First-principles data

compound & symmetry & method & total magnetic moment per atom [Bohr magnetons per atom] \\
\hline
Ca4YbO(BO3)3 & Cm & DFT (r2SCAN) & 0.1 \\